Calculated properties

r2SCAN+D3(BJ) gives ordered Hf0.5Zr0.5Se5 (Amm2) (-2.4% biaxial strain in the (001) plane) an average volume per atom of 25.1 Å³ per atom. DFT-r2SCAN predicts that Cs2TlAl3F12 (R-3m) has an average volume per atom of 15.4 Å³ per atom. DFT-r2SCAN gives TiNi6Si (Fm-3m) an average volume per atom of 10.9 Å³ per atom. r2SCAN+rVV10 gives Ca3BiI3 (Pm-3m) an average volume per atom of 36.8 Å³ per atom. DFT-HSE06 predicts that K2Pt3Se4 (Fmmm) has an average volume per atom of 27.0 Å³ per atom. DFT-r2SCAN predicts that DyNiGa2 (Cmcm) has an average volume per atom of 17.0 Å³ per atom. DFT-HSE06 predicts that Mg2Zn3SeS4 (I-4m2) has an average volume per atom of 21.7 Å³ per atom. DFT-r2SCAN gives FeNi9In2 (P4/mmm) an average volume per atom of 12.1 Å³ per atom.